Computed values

We ran PBE+D3(BJ) on AuCuBr2 (P-4m2) and found that its volume of the unit cell (Z = 1) is 92.33 Å³. We ran r2SCAN+rVV10 on BeNF7 (Cmc21) and found that its cell volume is 428.4 Å³ and its number of formula units Z is 4. When Ta3NbW2Mo2 (I4mm) is calculated with DFT (PBEsol), the unit cell volume is 262.4 Å³ and the number of atoms in the cell is 16. We ran DFT-LDA on Hf3SSe5 (P31m) and found that its unit-cell volume (Z = 1) is 205.5 Å³. When HgO (Pccn) is calculated with r2SCAN+rVV10, the cell volume V (Z = 4) is 132.5 Å³. We ran LAK on LuScO3 (R3m) and found that its cell volume V (hexagonal axes) is 203.2 Å³ and its number of formula units Z is 3. When MnGa2 (P4/mmm) is calculated with optB88-vdW, the conventional cell volume (Z = 1) is 48.77 Å³. When BiPoI (P3m1) is calculated with r2SCAN+rVV10, the unit-cell volume (3 atoms) is 117.6 Å³ and the volume per atom is 39.21 Å³. We ran optPBE-vdW on V5MoRu4 (P4/mmm) and found that its unit cell volume is 138.3 Å³, its number of atoms in the cell is 10 and its volume per atom is 13.83 Å³. When K6S2Se (I4/mmm) is calculated with r2SCAN meta-GGA, the conventional cell volume (Z = 2) is 632.7 Å³ and the volume per atom is 35.15 Å³. We ran DFT (PBEsol) on ordered MgTe0.5S0.5 (Cmmm) and found that its unit cell volume (16 atoms) is 458.6 Å³ and its volume per atom is 28.66 Å³. When LaYSe4 (P4mm) is calculated with optB86b-vdW, the unit-cell volume (Z = 1) is 144.4 Å³ and the volume per atom is 24.07 Å³. When BaNbSbO6 (P-31c) is calculated with r2SCAN meta-GGA, the unit cell volume is 284.6 Å³ and the number of formula units Z is 2. We ran r2SCAN meta-GGA on Cs4SrCaMg2Bi4 (C2) and found that its unit-cell volume is 1040 Å³, its number of atoms in the cell is 24 and its volume per atom is 43.33 Å³. When MgCoSn (P4/nmm) is calculated with r2SCAN meta-GGA (remark: doubtful), the unit-cell volume is 110.7 Å³ and the number of atoms in the cell is 6. We ran PET-OMAD-S (machine-learned potential) on TaW (P2/m) and found that its cell volume V is 99.49 Å³, its number of formula units Z is 3 and its volume per atom is 16.58 Å³. When HfSn2SiO8 (Pmmm) is calculated with DFT (PBEsol), the unit cell volume (Z = 1) is 135.0 Å³. When beta-LuAlB4 is calculated with DFT (PBEsol), the unit cell volume is 230.9 Å³, the number of atoms in the cell is 24 and the volume per atom is 9.622 Å³. When BaAl2TeBr6 (P1) is calculated with r2SCAN+rVV10, the volume of the unit cell is 350.7 Å³ and the number of atoms in the cell is 10. We ran PET-OMat-S (machine-learned potential) on BP (R-3m) and found that its cell volume (hexagonal axes) is 141.5 Å³ and its number of formula units Z is 6. When CaPdO3 (Cmcm) is calculated with r2SCAN+rVV10, the conventional cell volume is 221.8 Å³, the number of atoms in the cell is 20 and the volume per atom is 11.09 Å³. We ran DFT (PBEsol) on AuGa2PSe2 (I-4m2) and found that its cell volume V (Z = 2) is 273.6 Å³ and its volume per atom is 22.80 Å³. When PdTe5 (P2/m) is calculated with DFT (PBEsol), the unit cell volume is 166.0 Å³ and the number of formula units Z is 1. When rhombohedral Ni3Se2 is calculated with DFT (PBE), the unit cell volume (hexagonal axes) is 228.9 Å³ and the number of formula units Z is 3.